IrRhLa2As2O2 (space group P-4m2) by r²SCAN → electrons per atom (filled shells, O 2p) 4.7, band centre from the Fermi level (filled shells, O 2p) -4.45 eV
Ni4TiAs2 (space group P42/mnm) by r²SCAN → electrons per atom (filled shells, As 4p) 3.9, band centre from the Fermi level (filled shells, As 4p) -5.28 eV
Rh6CrV3 (space group P21/m) by r²SCAN → electrons per atom (filled shells, V 3d) 3.8, band centre from the Fermi level (filled shells, V 3d) -2.01 eV, electrons per atom (filled shells, Cr 3d) 4.9, band centre from the Fermi level (filled shells, Cr 3d) -2.12 eV, electrons per atom (filled shells, Rh 4d) 8.2, band centre from the Fermi level (filled shells, Rh 4d) -3.13 eV
Cs2NaNpF6 (space group Fm-3m) by r²SCAN+U → electrons per atom (filled shells, F 2p) 5.6, band centre from the valence band top (filled shells, F 2p) -5.64 eV